First-principles data

formula; symmetry; theory; result
rhombohedral Hf2Zr3O10; R-3m, #166; SevenNet-l3i5 (machine-learned potential); "cell volume V (hexagonal axes) 503.4 Å³; number of formula units Z 3"
cubic Sc3BSn; Pm-3m, #221; BLYP; cell volume V (Z = 1) 104.5 Å³
hexagonal aluminum diboride (AlB2); P6/mmm, #191; DFT-PBE; "cell volume V 25.74 Å³; number of formula units Z 1; volume per atom 8.582 Å³"
Cu2AgP2; R-3m; r2SCAN+rVV10; "cell volume V (hexagonal axes) 237.0 Å³; number of formula units Z 3"
orthorhombic TbSI; Cmcm, #63; DFT-PBE; cell volume V (12 atoms) 492.2 Å³
orthorhombic LuY2CuO6; Cmme, #67; DFT-r2SCAN; "cell volume V (Z = 4) 509.6 Å³; volume per atom 12.74 Å³"
rhombohedral zirconium diselenide (ZrSe2); R-3m, #166; rVV10; "cell volume V (hexagonal axes) 240.8 Å³; number of formula units Z 3"
tetragonal Ba2ZrSnO6; P4/mmm, #123; HSEsol; cell volume V (Z = 1) 140.2 Å³
tetragonal V6ReOs; P4/mmm, #123; DFT-r2SCAN; "cell volume V 106.7 Å³; number of atoms in the cell 8"
trigonal ZnIn2GeO6; P-3m1, #164; rVV10; cell volume V (Z = 1) 130.4 Å³
rhombohedral CaAgZn2; R3m, #160; r2SCAN+SOC; "cell volume V (hexagonal axes) 255.0 Å³; number of formula units Z 3"
A15 Mo3Pt; -; revTPSS; cell volume V (8 atoms) 122.3 Å³